DFT results

Ir (Im-3m) / SevenNet-l3i5 (machine-learned potential) / unit cell volume: 29.10 Å³ / number of atoms in the cell: 2
LaScAl2O6 (I-42m) / r²SCAN / unit cell volume: 203.5 Å³ / number of formula units Z: 2
CoAlB4 (Cmmm) / r²SCAN / unit cell volume (24 atoms): 195.1 Å³
CuInGeS₄ (I4̄) / r²SCAN / unit cell volume (Z = 2): 312.1 Å³
Ba₄Co₂Ag₂CN (I4/mmm) / HSE / unit cell volume: 484.7 Å³ / number of atoms in the cell: 20
BaAs₂O₆ (C2/c) / GGA-PBEsol / unit cell volume: 506.8 Å³ / number of formula units Z: 4
Mn₂Ni₉In (P4/mmm) / r²SCAN / unit cell volume (Z = 1): 139.9 Å³
Al₂GeTe (I4̄2d) / r²SCAN / unit cell volume (Z = 4): 428.1 Å³
Cu₃AsSe₄ (Pmn2₁) / r2SCANh / unit cell volume (Z = 2): 339.8 Å³ / volume per atom: 21.24 Å³
Sr₂LaTaO₆ (Pmm2) / SevenNet-l3i5 (machine-learned potential) / unit cell volume: 178.6 Å³ / number of formula units Z: 1
KCuZrTeSe₂ (Cmcm) / r2SCAN+rVV10 / unit cell volume (Z = 4): 630.5 Å³
Fe4C3O (R-3m) / r²SCAN / unit cell volume (hexagonal axes): 201.6 Å³ / number of formula units Z: 3
Sc₂In₂AlN₅ (I4mm) / PET-OMat-S (machine-learned potential) / unit cell volume (20 atoms): 233.6 Å³
K₃Cu₅Te₄ (P3̄m1) / optB86b-vdW / unit cell volume: 682.3 Å³ / number of formula units Z: 2
Na₂TiO₃ (Imm2) / r2SCAN+rVV10 / unit cell volume (12 atoms): 137.0 Å³ / volume per atom: 11.42 Å³
HfSb (Cmcm) / GGA-PBEsol / unit cell volume: 533.7 Å³ / number of atoms in the cell: 24
Fe₃MoO₆ (P1̄) / r2SCAN+U / unit cell volume (Z = 2): 213.2 Å³ / volume per atom: 10.66 Å³
CsBaSrReO₆ (Pc) / r²SCAN / unit cell volume: 325.0 Å³ / number of formula units Z: 2 / volume per atom: 16.25 Å³
MgPt₇Sb₂ (I4/mmm) / r²SCAN / unit cell volume: 353.8 Å³ / number of atoms in the cell: 20
Zr₃VN₄ (Pm3̄m) / GGA-PBEsol (remark: not the ground state) / unit cell volume (Z = 1): 89.69 Å³
ZrHfRu₂ (P4/mmm) / GGA-PBEsol / unit cell volume: 66.81 Å³ / number of formula units Z: 1
Hf₂PbC (P6₃/mmc) / N12 / unit cell volume (8 atoms): 139.0 Å³
cubic CaSnO₃ / GGA-PBE / unit cell volume (Z = 1): 67.20 Å³
BaMg₂N₂O₈ (P3̄) / rSCAN / unit cell volume: 173.3 Å³ / number of formula units Z: 1
Mn₂Pt₁₀AsP (I4/mmm) / r²SCAN / unit cell volume (28 atoms): 433.3 Å³
Fe (Fm3̄m) / GGA-PBE (remark: doubtful) / unit cell volume: 42.80 Å³ / number of atoms in the cell: 4
Ti₄TaRu₃Al₂ (P4mm) / r²SCAN / unit cell volume: 152.9 Å³ / number of formula units Z: 1
Hf₃TiN₄ (Pm3̄m) / GGA-PBE / unit cell volume: 89.88 Å³ / number of formula units Z: 1
Ca11Al14O32 (C2) / r²SCAN / unit cell volume: 1726 Å³ / number of atoms in the cell: 114
CrTe₂ (Pa3̄) / r2SCAN+rVV10 / unit cell volume: 297.0 Å³ / number of formula units Z: 4
FeCo₂Ni₂ (R3m) / r²SCAN / unit cell volume (hexagonal axes): 163.2 Å³ / number of formula units Z: 3
KHg₂ (I4₁/amd) / r²SCAN / unit cell volume: 412.7 Å³ / number of formula units Z: 4